compound, symmetry, method, result
Fe(CF3SO3)2·6H2O, P-1, r2SCAN+U+rVV10, mean Bader charge (Fe) 1.57 e; mean Bader charge (H) 0.64 e; mean Bader charge (C) 1.87 e; mean Bader charge (S) 3.46 e; mean Bader charge (O) -1.32 e; mean Bader charge (F) -0.67 e
SrTaF6, R-3m, r2SCAN meta-GGA, mean Bader charge (Sr) 1.77 e; mean Bader charge (Ta) 2.83 e; mean Bader charge (F) -0.77 e
Ba3Ga4Ir4, I-43m, r2SCAN meta-GGA, mean Bader charge (Ba) 1.21 e; mean Bader charge (Ir) -1.09 e; mean Bader charge (Ga) 0.18 e
Cs2O3Po, P321, r2SCAN+rVV10, mean Bader charge (Cs) 0.85 e; mean Bader charge (Po) 1.97 e; mean Bader charge (O) -1.22 e
NaNb10O18, P21/c, r2SCAN meta-GGA, mean Bader charge (Na) 0.92 e; mean Bader charge (Nb) 2.16 e; mean Bader charge (O) -1.25 e
In2Se (indium(I) selenide), Pnnm, r2SCAN+rVV10, mean Bader charge (In) 0.46 e; mean Bader charge (Se) -0.92 e
NiPt6W, I4/mmm, r2SCAN meta-GGA, mean Bader charge (W) 1.43 e; mean Bader charge (Ni) 0.21 e; mean Bader charge (Pt) -0.27 e
Ag2RbS4Sb, P3221, r2SCAN+rVV10, mean Bader charge (Rb) 0.83 e; mean Bader charge (Ag) 0.43 e; mean Bader charge (Sb) 1.63 e; mean Bader charge (S) -0.83 e